Computed values

Within r2SCAN meta-GGA, Ti$_3$O$_4$ in #227 is found to have a total magnetic moment per formula unit of 0.00 μB.
Within r2SCAN meta-GGA, C2MnRe4 in P-3m1 is found to have a total magnetic moment of 0.00 μB/formula unit.
As2Co2Nd in I4/mmm was studied in OFR2, where its magnetic moment equals 4.96 μB per formula unit.
Within r2SCAN meta-GGA, Si$_4$O$_7$S$_2$ in #1 is found to have a magnetic moment of 0.00 μB per formula unit.